Calculated properties

Calculations on Ag2MnCr2Se6 in C2/m with DFT (r2SCAN) yield a magnetization M of 0.0 Bohr magnetons per atom.

Calculations on Y on In's site in YMgInS4 in Imma (in the growth that favours it most) with r²SCAN with HSE06 band edges yield a formation energy E_f of the defect with charge +2 for a Fermi level at the top of the valence band of 0.69 eV and a formation energy E_f of the defect with charge 0 for a Fermi level at the top of the valence band of 0.61 eV.